First-principles data

Ir3WO8 (Immm) was studied in r2SCAN+D3(BJ)-ATM, where its unit-cell volume (Z = 2) equals 259.6 Å³ and its volume per atom equals 10.82 Å³.